Calculated properties

At the DFT (PBEsol) level, rhombohedral Ga2Al3PSb4 (R3m) shows a softest optical mode frequency at q = 0 (negative if unstable) of 36.12 cm⁻¹.
At the DFT (r2SCAN) level, monoclinic NaMg3(HPO4)2(PO4) (C2/c) shows an elastic stiffness C44 of 49.1 GPa, an elastic stiffness C55 of 64.5 GPa, an elastic stiffness C66 of 52.0 GPa, an elastic stiffness C15 of 5.9 GPa, an elastic stiffness C25 of 2.8 GPa and an elastic stiffness C35 of -8.8 GPa.
At the r2SCAN+U level, RbU(SO4)2 (P63/mmc) shows a number of electrons in occupied 3p states per S atom of 1.2, a barycentre of the filled part of the S 3p band referenced to the valence band edge Ev of -9.25 eV, a number of electrons in occupied 2p states per O atom of 4.8 and a barycentre of the filled part of the O 2p band referenced to the valence band edge Ev of -5.97 eV.
According to r2SCAN+rVV10, rhombohedral TlErTe2 (R-3m) (at 300 K) has a κ_lat (a axis) of 1.4 W m-1 K-1, a lattice thermal conductivity κl in the b direction of 1.4 W m-1 K-1 and a c-axis phonon thermal conductivity kph of 1.2 W m-1 K-1.
At the r2SCAN with HSE06 band edges level, a substitutional Si impurity at the vanadium site in orthorhombic TlVO(SO4)2 (P212121) shows a ZPL energy for hole capture by the -1 charge state of 1.61 eV and a classical hole capture barrier from the configuration coordinate diagram (initial charge -1) of 0.11 eV.
According to r2SCAN+rVV10, palladium(001) deposited on scandium oxide (110) (bixbyite structure) has an interfacial distance of 2.00 Å.
According to optB88-vdW, Rb3Sb2Br9 (P-3m1) has a calculated energy gap of 1.8 eV. Experiment gives it an optical gap of 2.48 eV.
According to DFT (r2SCAN), orthorhombic Ru3Zn2Si (Cmmm) has a softest optical mode frequency at q = 0 (negative if unstable) of 64.74 cm⁻¹.
At the r2SCAN+rVV10 level, monoclinic Ba2CaIn2Bi4 (C2/m) shows a reflectance at 450 nm of 48 %, a reflectance at 550 nm of 43 %, a reflectance at 633 nm of 43 % and a reflectance at 650 nm of 43 %.
According to DFT (r2SCAN), CsCl-type LaCd (Pm-3m) has a Js of 0.086 T and a spin polarization ratio at the Fermi level of 33 %.
At the HSE06+SOC level, conduction-band electrons in GaN shows a thermoelectric power (TEP) at 600 K with doping of 1e+18 per cubic centimetre of -381 μV K⁻¹, a thermoelectric power (TEP) at 600 K with doping of 1e+19 per cubic centimetre of -193 μV K⁻¹ and a thermoelectric power (TEP) at 600 K with doping of 1e+20 per cubic centimetre of -61 μV K⁻¹.
According to r2SCAN+rVV10, monoclinic Tl2Te3 (Cc) has a B0 of 22 GPa.